First-principles data

formula	symmetry	functional	result
Ba3Er2Cu2PtO10	C2/m	DFT-r2SCAN	net magnetic moment excluding 4f moments 0.00 μB per formula unit
Ba2HoO6U	I4/m, No. 87	r2SCAN+U	net magnetic moment excluding 4f moments 0.00 μB per formula unit
N6Pm2PuSr3	C2/m, No. 12	DFT-r2SCAN	net magnetic moment excluding 4f moments 2 μB per formula unit; magnetisation excluding the 4f contribution 0.12 T
GaMnS7Sm3	P63, No. 173	DFT-r2SCAN	net magnetic moment excluding 4f moments 0.00 μB per formula unit
GaNd3NiSe7	P63, No. 173	DFT-r2SCAN	net magnetic moment excluding 4f moments 0.00 μB per formula unit